First-principles data

At the r²SCAN+rVV10 level, Ba6Pt2PI3 [C2/m] shows a Ba–Pt nearest-neighbor distance of 3.14 Å, a Ba–P nearest-neighbor distance of 3.17 Å and a Ba–I nearest-neighbor distance of 3.64 Å.

According to r2SCAN, CsOsC3O3Cl3 [P2_1/c] has a C–O nearest-neighbor distance of 1.14 Å, an Os–C nearest-neighbor distance of 1.88 Å, an Os–Cl nearest-neighbor distance of 2.44 Å and a Cs–O nearest-neighbor distance of 3.38 Å.

At the r2SCAN level, K2UTcO6 [Fm-3m] shows a Tc–O nearest-neighbor distance of 2.01 Å, a U–O nearest-neighbor distance of 2.09 Å and a K–O nearest-neighbor distance of 2.90 Å.

According to r2SCAN, KCu3P3O8F6 [C2/c] has a P–O nearest-neighbor distance of 1.48 Å, a P–F nearest-neighbor distance of 1.56 Å, a Cu–F nearest-neighbor distance of 1.86 Å, a Cu–O nearest-neighbor distance of 1.94 Å and a K–O nearest-neighbor distance of 2.68 Å.

According to r2SCAN, Y2Fe3Ru [P6_3/mmc] has a NN Fe–Fe separation of 2.58 Å, a Fe–Ru nearest-neighbor distance of 2.65 Å and an Y–Ru nearest-neighbor distance of 3.06 Å.

At the r2SCAN level, Zr2Ni2Sn [P4/mbm] shows a NN Ni–Ni separation of 2.50 Å, a Zr–Ni nearest-neighbor distance of 2.67 Å and a Ni–Sn nearest-neighbor distance of 2.80 Å.

According to r2SCAN, Zr2CuGe2 [C2/m] has a Cu–Ge nearest-neighbor distance of 2.37 Å and a Zr–Ge nearest-neighbor distance of 2.78 Å.

At the r2SCAN level, Pb2GdAl3O8 [Pn-3m] shows an Al–O nearest-neighbor distance of 1.74 Å, a Gd–O nearest-neighbor distance of 2.29 Å and a Pb–O nearest-neighbor distance of 2.34 Å.